First-principles data

formula & symmetry & functional & remark & magnetic moment per formula unit [μB] \\
\hline
Fe$_{10}$AlGa$_5$ intermetallic & Immm, #71 & mBEEF & another spin order may be lower & 23.82 \\
Cs2Pd3USe6 & Fmmm & r2SCAN+rVV10 & - & 2.00 \\
Ba$_2$Sr$_5$B$_4$S$_{13}$ & C2/c, #15 & DFT-HSE06 & - & 0.00 \\
Tl$_4$VSe$_4$ (thallium vanadium selenide) & I$\bar{4}$2m, #121 & r2SCAN+rVV10 & - & 1.00 \\